Simulation summary

We ran DFT-PBEsol on tetragonal Ga1 Li2 O4 Sc1 in I-4, tetragonal and found that its lowest zone-center optical phonon frequency (negative if imaginary) is 203.7 cm-1.
We ran DFT-r2SCAN on triclinic B3 Na1 S5 in P1, triclinic and found that its heat of formation is -0.68 eV per atom.
When In2CuO4 in I4/mmm is calculated with DFT-HSE06, the lowest zone-center optical phonon frequency (negative if imaginary) is -239.0 cm-1.
When tetragonal Mo2 Sc1 Y1 in P4mm, tetragonal is calculated with DFT-r2SCAN, the abs. cross section per particle volume (small sphere in water, 400–700 nm) is 13 μm²/μm³ and the abs. cross section per particle volume (small sphere in water, 700–1350 nm) is 4.5 μm²/μm³.
We ran LAK on YWO4 in Cmmm (-3% biaxial strain in the (001) plane, other dimensions held) and found that its N(E) within ~0.2 eV of EF is 0.389 states/eV per atom.
We ran r2SCAN shifted to the HSE06 gap on monoclinic Ag1 Lu1 S3 Sr1 in C2/m, monoclinic and found that its calculated excess of the optical onset over the energy gap is 0.88 eV, its direct-transition absorption onset at α = 10 × 10⁴ cm⁻¹ is 3.71 eV, its α_dir(589 nm) is 0.13 per μm and its limiting efficiency of a 0.5-micrometre-thick solar cell based on the direct absorption spectrum is 9.7 %.
When monoclinic B3 O15 P3 Pb1 Sr2 in C2, monoclinic (ε_[100] = +3%, uniaxial) is calculated with HSE06+BSE, the binding energy Eb of the lowest-energy direct exciton is 1.113 eV, the lowest bright exciton energy is 5.748 eV and the n(589 nm) with excitonic effects is 1.794.
When p-type conduction in monoclinic Bi1 O6 Sb1 Sr2 in C2/m, monoclinic is calculated with r2SCAN + SOC, the (S²σ/τ)_max at T = 300 K is 15 ×10¹⁰ W/(m K² s), the (S²σ/τ)_max at T = 600 K is 31 ×10¹⁰ W/(m K² s) and the (S²σ/τ)_max at T = 900 K is 42 ×10¹⁰ W/(m K² s).
When TlGeP in P3m1 is calculated with DFT-HSE06, the calculated bandgap is 0.00 eV.
When trigonal As1 Bi1 Hg1 in P3m1, trigonal is calculated with r2SCAN+rVV10, the Hg 5d partial density of states at the Fermi level per eV per Hg atom is 0.007, the Bi 6s partial density of states at the Fermi level per eV per Bi atom is 0.033, the Bi 6p partial density of states at the Fermi level per eV per Bi atom is 0.27, the As 4s partial density of states at the Fermi level per eV per As atom is 0.024 and the As 4p partial density of states at the Fermi level per eV per As atom is 0.32.
We ran DFT-r2SCAN on a neutral missing N atom (site 2 of 3) in monoclinic Al1 As3 In5 N3 in Cm, monoclinic (simulation box of 36 atoms) (remark: doubtful: the result may have an error that comes from the set-up or the analysis) and found that its average outward displacement of the defect's nearest neighbors is 0.268 angstrom.
When trigonal Ge1 La1 O6 Sb1 in P312, trigonal is calculated with DFT-r2SCAN (remark: without LO-TO splitting), the ω_max(Γ) is 704 cm-1.
When a (100)-oriented slab of Ba1 Pd1 Sn3 (thickness ~10 Å, Au replacing the outermost Pd atoms) is calculated with BLYP (remark: doubtful), the N(E) within ~0.2 eV of EF is 0.356 states/eV per atom.
We ran r2SCAN+rVV10 on triclinic C14H15ClO2S in P-1, triclinic and found that its mean atomic volume is 9.3 Å3/atom.
We ran DFT-r2SCAN on keutschite (AgCu2AsS4) and found that its number of 4d electrons per silver atom in filled states is 9.8, its mean energy of the filled silver 4d states measured from the valence band edge is -3.76 eV, its number of 3d electrons per copper atom in filled states is 9.7, its mean energy of the filled copper 3d states measured from the valence band edge is -2.12 eV, its number of 4s electrons per arsenic atom in filled states is 1.5 and its mean energy of the filled arsenic 4s states measured from the valence band edge is -13.47 eV.
When tetragonal Ge2 N1 Sc4 in I4/mmm, tetragonal is calculated with BEEF-vdW, the N(E) within ~0.4 eV of EF is 0.677 states/eV per atom.
We ran r2SCAN+rVV10 on LiAu2F8 in C2/m and found that its calculated bandgap is 0.25 eV.
When monoclinic Ba1 Mg2 O3 in C2/m, monoclinic is calculated with DFT-r2SCAN, the bulk modulus B is 84 GPa.
We ran r2SCAN with HSE06 band edges on ZrN deposited on Si(110) (remark: this method failed its lab check) and found that its electron Schottky barrier is 0.52 eV and its hole Schottky barrier is 0.60 eV.
When amorphous Si63La37 oxide is calculated with r2SCAN+rVV10 (remark: a learned potential made the glass; this method failed its lab check; its conductivities tend to be low), the thermal conductivity (Allen-Feldman, 300 K) is 0.616 W/(m·K) and the thermal diffusivity at 300 K is 0.314 mm²/s.
When rhombohedral Br6 Ni1 Sr1 in R-3, rhombohedral is calculated with MS0, the heat of formation is -1.02 eV per atom.
When orthorhombic O4 Se1 Yb1 in Cmcm, orthorhombic is calculated with DFT-r2SCAN, the maximum ρλ over the transport axes is 202 ×10⁻¹⁶ Ω m².
We ran DFT (LDA) on ZrSnS2TeSe in Pm (1 + 1 superlattice) (remark: doubtful: it includes the strain energy of another functional's geometry) and found that its heat of formation is -0.83 eV per atom.
We ran r2SCAN+rVV10 on FeNi3(100)/Ni2B(211) and found that its work of separation is 4.25 J/m^2, its shortest interatomic distance across the interface is 1.95 angstrom and its contact potential difference (CPD) is -0.587 eV.
When monoclinic Ba5 La1 S6 in C2/m, monoclinic is calculated with r2SCAN+rVV10, the light transmittance τv of a 10 nm layer is 96 %, the spectral width of the hyperbolic regime is 0.00 eV and the mean imaginary part of the interband dielectric function from 800 to 2500 nm is 0.35.
When orthorhombic Ag1 C1 N3 O2 in Pbcm, orthorhombic is calculated with r2SCAN shifted to the HSE06 gap, the direct-transition absorption onset at α = 1 × 10⁴ cm⁻¹ is 4.06 eV, the calculated excess of the optical onset over the energy gap is 0.07 eV, the direct-transition absorption onset at α = 10 × 10⁴ cm⁻¹ is 4.62 eV, the α_dir(589 nm) is 0.00 per μm and the limiting efficiency of a 0.5-micrometre-thick solar cell based on the direct absorption spectrum is 0.0 %.
We ran DFT-r2SCAN on tetragonal Rh9 Ti2 Zn1 in P4/mmm, tetragonal and found that its average Bader charge of Ti is 1.57 e, its average Bader charge of Rh is -0.40 e and its average Bader charge of Zn is 0.51 e.
We ran DFT-r2SCAN on tetragonal Ge1 In4 La5 in P4/mmm, tetragonal and found that its Bader volume averaged over La sites is 25.7 Å^3, its Bader volume averaged over In sites is 35.3 Å^3 and its Bader volume averaged over Ge sites is 29.7 Å^3.
When Na3Ag2Sn4 in C2/m is calculated with DFT-r2SCAN, the ωp is 3.06 eV, the root-mean-square Fermi velocity is 7.20 ×10⁵ m/s, the λ × ρ0 is 39.8 ×10⁻¹⁶ Ω m², the min. plasma freq. is 2.03 eV, the maximum plasma energy ħω_p is 3.76 eV and the resistivity–mean free path product along the best axis is 26.0 ×10⁻¹⁶ Ω m².
When tetragonal Ca1 Nb2 Rh3 in P4/mmm, tetragonal is calculated with DFT-r2SCAN, the ħω_p (intraband, unscreened) is 3.57 eV, the lowest bare plasma energy over all polarisations is 1.94 eV, the lowest plasmon excitation energy is 10.94 eV, the opaque-surface solar absorptance α_sol is 42 %, the light transmittance τv of a 10 nm layer is 26 % and the spectral width of the hyperbolic regime is 0.00 eV.
We ran SOGGA on monoclinic In3 Sc2 Se6 Y1 in C2/m, monoclinic and found that its mean atomic volume is 24.7 Å3/atom.
When orthorhombic N2 O1 Sr1 W1 in Pmc2_1, orthorhombic is calculated with DFT-HSE06, the calculated bandgap is 1.18 eV.